Calculated properties

PBE run on BiK2IO6 (No. 225) finished: net magnetic moment = 0.00 μB/formula unit